First-principles data

ordered Cd$_{0.8}$Zn$_{0.2}$Se in R3m; r²SCAN+rVV10; vibrational entropy at 50 K 16.8 J/(mol K); vibrational entropy at 100 K 37.0 J/(mol K); vibrational entropy at 200 K 66.0 J/(mol K); vibrational entropy at 298 K 84.8 J/(mol K); vibrational entropy at 600 K 118.8 J/(mol K); vibrational entropy at 1000 K 144.2 J/(mol K)